{"formula": "trigonal Cs6Hf3AsF15", "sg": "P31m", "xc": "r2SCAN", "calculated density [g cm⁻³]": 5.13, "E_coh per atom [eV per atom]": 4.96}
{"formula": "cubic YRu2", "sg": "Fd-3m", "xc": "r2SCAN", "calculated density [g cm⁻³]": 9.12, "formation energy with respect to competing phases [meV atom⁻¹]": 27, "E_coh per atom [eV per atom]": 5.86, "DOS at the Fermi level [per eV per atom]": 0.86}
{"formula": "Heusler Co2VGa", "xc": "r2SCAN", "calculated density [g cm⁻³]": 8.47, "formation energy with respect to competing phases [meV atom⁻¹]": -101, "E_coh per atom [eV per atom]": 4.56, "DOS at the Fermi level [per eV per atom]": 0.28}
{"formula": "cubic Cs2SrCaH6", "sg": "Fm-3m", "xc": "r2SCAN", "calculated density [g cm⁻³]": 3.14, "formation energy with respect to competing phases [meV atom⁻¹]": 16, "E_coh per atom [eV per atom]": 2.42}
{"formula": "Ba2SiTe4", "sg": "P21/m", "xc": "r2SCAN", "calculated density [g cm⁻³]": 5.05, "E_coh per atom [eV per atom]": 3.83, "measured": "density = 5.2 g/cm³ (monoclinic, calculated from lattice parameters, X-ray)"}
{"formula": "monoclinic Ag2TeI6", "sg": "C2", "xc": "r2SCAN", "calculated density [g cm⁻³]": 5.13, "formation energy with respect to competing phases [meV atom⁻¹]": 20, "E_coh per atom [eV per atom]": 1.92}
{"formula": "tetragonal BaRh2Al2", "sg": "I4/mmm", "xc": "PBEsol", "calculated density [g cm⁻³]": 6.78, "DOS at the Fermi level [per eV per atom]": 0.52}
{"formula": "trigonal LiCdInS2", "sg": "P3m1", "xc": "r2SCAN", "calculated density [g cm⁻³]": 4.24}
{"formula": "monoclinic Sr8H8I5Br3", "sg": "Pm", "xc": "r2SCAN+rVV10", "calculated density [g cm⁻³]": 4.55, "formation energy with respect to competing phases [meV atom⁻¹]": 9, "E_coh per atom [eV per atom]": 3.39}
{"formula": "NiVO3", "sg": "Pnma", "xc": "r2SCAN+rVV10", "calculated density [g cm⁻³]": 5.33, "E_coh per atom [eV per atom]": 5.77}
{"formula": "KPd2Te3", "sg": "R-3m", "xc": "r2SCAN", "calculated density [g cm⁻³]": 5.78, "formation energy with respect to competing phases [meV atom⁻¹]": -7, "E_coh per atom [eV per atom]": 3.27}
{"formula": "tetragonal TaPV2O10", "sg": "P4", "xc": "PBEsol", "calculated density [g cm⁻³]": 4.747, "mean NN distance [Å]": 1.687, "lattice constant a [Å]": 6.299, "unit-cell edge length c [Å]": 4.177, "average distance from the P site to its 6 nearest neighbors [Å]": 1.844}